Simulation summary

Formula, Symmetry, Theory, Result
MgI₂O₈, P1̄, r²SCAN, conventional cell volume (Z = 1) 135.4 Å³
La6PS5, C2/m, r²SCAN, conventional cell volume (Z = 2) 622.4 Å³; volume per atom 25.93 Å³
SnPt₃S₈, C2/m, r²SCAN+D3(BJ), unit cell volume (Z = 2) 475.6 Å³
γ-CuBr, F-43m, OFR2, cell volume (Z = 4) 174.4 Å³
Pb₂(BO₃)Br, P321, GGA-PBE, unit cell volume 152.8 Å³; number of atoms in the cell 7
AgPbSeF, P4/nmm, GGA-PBEsol, unit-cell volume (Z = 2) 156.0 Å³
C15 SrAl₂, -, GGA-PBE, cell volume V 568.6 Å³; number of formula units Z 8; volume per atom 23.69 Å³
LaBi3Sc2Al2O12, P-4, SevenNet-0 (machine-learned potential), unit cell volume (20 atoms) 242.6 Å³; volume per atom 12.13 Å³
Co3Rh2Ir4, C2/m, r²SCAN, volume of the unit cell (18 atoms) 236.7 Å³
LiLa₂Mg₃, P6₃/mmc, r²SCAN, volume of the conventional unit cell (Z = 2) 336.1 Å³
Rb₂FeF₅, P4/mmm, HSE06, unit-cell volume (Z = 1) 157.8 Å³; volume per atom 19.72 Å³
CuZn₂MnSe₄, I4̄2m, r²SCAN, volume of the conventional unit cell (16 atoms) 360.0 Å³
Co₂AgCuSn₄, P2/m, GGA-PBE, unit cell volume 157.2 Å³; number of atoms in the cell 8
MgS, F-43m, r²SCAN+rVV10, unit cell volume (8 atoms) 180.1 Å³
Na3LaAs2, P-3m1, PET-MAD-S 1.6 (machine-learned potential), unit cell volume (Z = 1) 141.7 Å³; volume per atom 23.62 Å³
PbZrO₃, P4mm, GGA-PBEsol, cell volume V (Z = 1) 71.93 Å³
TaNbN₂, Imm2, GGA-PBEsol, unit cell volume 85.34 Å³; number of formula units Z 2
BaAg₂TiF₈, P2/m, r²SCAN, conventional cell volume 188.5 Å³; number of formula units Z 1
Fe₃PtB₂, Amm2, r²SCAN+rVV10, unit-cell volume (Z = 2) 120.1 Å³; volume per atom 10.01 Å³
VWS₄, Amm2, rVV10, conventional cell volume 220.8 Å³; number of atoms in the cell 12
RbNaZn₂Sb₂, P3̄m1, r²SCAN+rVV10, unit cell volume 172.3 Å³; number of formula units Z 1
Zr₄AsP₂, Cmcm, r²SCAN, unit cell volume (28 atoms) 554.1 Å³
Al3GaGeSb2Te, Cm, GGA-PBEsol, unit cell volume (16 atoms) 444.7 Å³
KNa₂CuO₂, I4/mmm, GAM, volume of the unit cell (Z = 2) 210.2 Å³